| crystal | symmetry | method | result |
|---|---|---|---|
| K2Ni2TeO6 | Cmcm | r2SCAN+U | conventional cell volume (Z = 4) 596.2 Å³ |
| tetragonal Ga2Ta3 | No. 127 | r2SCAN | volume of the unit cell 164.2 Å³; number of formula units Z 2; volume per atom 16.42 Å³ |
| Ta2PdSb3 | P-4m2 | HSE06 | volume of the conventional unit cell (Z = 1) 120.1 Å³ |
| hexagonal GaN | No. 187 | PBE | volume of the conventional unit cell 20.62 Å³; number of atoms in the cell 2 |